Simulation summary

compound & symmetry & system & experiment & functional & remark & result \\
\hline
Sr2NbO3N & Cmcm, #63 & - & - & r2SCAN shifted to the HSE06 gap & - & theoretical E_onset − E_g 0.01 eV; direct absorption onset at α = 10 μm⁻¹ 3.61 eV; α at 589 nm (direct transitions only) 4.3 per μm; limiting efficiency of a 0.5-micrometre-thick solar cell based on the direct absorption spectrum 31.4 % \\
CoNiTe4 & P21/c & - & - & r2SCAN meta-GGA & - & volumetric mass density 8.178 g/cm^3; mean nearest-neighbor separation 2.587 Å; cell parameter a 6.357 Å; b-axis lattice constant 6.336 Å; c-axis length 6.333 Å; lattice angle β of the conventional cell 90.79 ° \\
Ba3SnS4 & Pmm2 & - & - & GAM & - & ΔE_f -1.48 eV/atom \\
Cu2HgO4 & I41/a, #88 & - & - & r2SCAN meta-GGA & - & effective mass of electrons in the (001) plane 1.2 mₑ; m_e* along c 2.7 mₑ \\
Hf5Sn3Se & P63/mcm, #193 & - & - & r2SCAN meta-GGA & - & imaginary part of the interband dielectric function at 3 eV 14; imaginary part of the interband dielectric function at 5 eV 12 \\
NiWSe4 & P2/c, #13 & - & - & DFT-LDA & - & density of electronic states g(E) within roughly 0.4 eV on either side of the Fermi level 0.664 states/eV per atom \\
ErAs/AlGaAs2(001) interface & - & - & - & r2SCAN meta-GGA & - & specific interface energy γ_i 0.87 J m-2 \\
gadolinium sesquioxide (Gd2O3) & Ia-3, #206 & at 300 K & - & r2SCAN meta-GGA & - & isotope-pure lattice thermal conductivity (LTC) 11 W/m·K; lattice thermal conductivity at a crystallite size of 100 nm 5.0 W/m·K; constant-volume heat capacity 2.20 MJ/(m³ K); specific-heat-weighted anharmonic phonon linewidth in percent of frequency 1.5 \\
Ba2SbO4(110) surface & I4/mmm, #139 & - & - & DFT (PBEsol) & perhaps lowered by a distortion & E_surf 0.21 J m-2 \\
Y3AsSe2 & Immm, #71 & - & - & r2SCAN meta-GGA & - & CIE L* 40; a* value 22; CIELAB b* (+ yellow, − blue) -15; chroma C* 26 \\
LuNi5 & P6/mmm, #191 & - & - & r2SCAN meta-GGA & - & shear modulus 84 GPa; Young's modulus E 217 GPa \\
Mn2InUO6 & R3, #146 & - & - & r2SCAN+U & - & volumetric mass density 7.20 g/cm^3; energy above the lowest-energy combination of other phases 9 meV atom⁻¹ \\
a-Nb0.35Ta0.24Ti0.16Te0.25O2.295 & - & - & - & r2SCAN+rVV10 & a learned potential made the glass & average Z*(Nb) 6.26 e; average Z*(O) -2.46 e; average Z*(Ta) 6.49 e; average Z*(Te) 4.29 e; average Z*(Ti) 5.03 e \\
VW2Al8 & C2/m, #12 & - & - & r2SCAN meta-GGA & - & abs(m_spin) on V (SOC) 0.42 Bohr magnetons; net spin moment with SOC 0.79 μB per formula unit \\
LiAgO & Cmmm & - & - & DFT (PBEsol) & - & polycrystalline shear wave velocity 2.534 km s⁻¹; elastic Debye temperature θ_D 369.6 K \\
Pca21 Bi2MoO6(100) on Fd-3m Ge(110) & - & - & - & r2SCAN+rVV10 with HSE06 band edges & - & valence band discontinuity ΔE_v (positive if higher in Bi2MoO6) -2.92 eV; conduction band discontinuity ΔE_c (positive if higher in Bi2MoO6) -0.548 eV \\
SiAs4Se8(100) surface & F-43m, #216 & - & - & r2SCAN+rVV10 & - & E_surf 0.26 J m-2 \\
C6H10Cu4I4N8S2 & P-1, #2 & - & - & r2SCAN+rVV10 & - & elastic constant C44 11.5 GPa; elastic constant C55 11.5 GPa; elastic constant C66 7.2 GPa; elastic constant C14 -2.1 GPa; elastic constant C15 3.9 GPa; elastic constant C16 1.7 GPa \\
Na2MgH4 & I41/acd, #142 & - & - & r2SCAN meta-GGA & without LO-TO splitting & maximum zone-center phonon frequency (no LO-TO splitting) 1555 cm⁻¹ \\
CdHg4Te5 & R3m & - & Hg0.8Cd0.2Te (alloy, F-43m): Young's modulus = 48.1 GPa (single crystal, (111) face, Bridgman-grown) & Stillinger-Weber (force field) & - & Voigt–Reuss–Hill shear modulus 15.44 GPa; VRH Young's modulus 41.30 GPa; elastic stiffness constant C11 65.01 GPa; elastic stiffness constant C12 32.18 GPa; elastic stiffness constant C13 29.90 GPa; elastic stiffness constant C33 67.16 GPa \\
Cr2Si5O12 & P1, #1 & - & - & r2SCAN+U & - & bulk modulus B 54 GPa \\
Y3TaO7 & C2221, #20 & - & - & r2SCAN meta-GGA & - & phonon contribution to the Helmholtz free energy (T = 50 K) 62 meV atom⁻¹; phonon contribution to the Helmholtz free energy (T = 100 K) 60 meV atom⁻¹; phonon contribution to the Helmholtz free energy (T = 200 K) 51 meV atom⁻¹; phonon contribution to the Helmholtz free energy (T = 298 K) 33 meV atom⁻¹; phonon contribution to the Helmholtz free energy (T = 600 K) -58 meV atom⁻¹; phonon contribution to the Helmholtz free energy (T = 1000 K) -235 meV atom⁻¹ \\
Sr8Ca7HgO16 & Fmmm, #69 & - & - & r2SCAN0 & - & theoretical band gap 4.31 eV \\
CrV2Te3Se & Cm, #8 & - & - & r2SCAN meta-GGA & - & n(Cr 3d) per atom summed over filled states 4.9; DOS-weighted average of E − E_F over occupied Cr 3d states -2.25 eV; n(V 3d) per atom summed over filled states 3.8; DOS-weighted average of E − E_F over occupied V 3d states -1.68 eV; n(Te 5s) per atom summed over filled states 1.8; DOS-weighted average of E − E_F over occupied Te 5s states -11.42 eV \\